| compound | space group | system | theory | defect acceptor ionization energy E$_{A}$ − E$_{V}$ calculated with HSE06 [eV] | E$_{f}$(H_i⁺, E$_{F}$ = E$_{VBM}$) from HSE06 referenced to H$_{2}$(g) [eV] |
|---|---|---|---|---|---|
| Pb2Ti3O8 | C2/m | interstitial H | the study of a defect in HSE06 (with r2SCAN+rVV10's lattice and size correction) | 2.65 | -1.00 |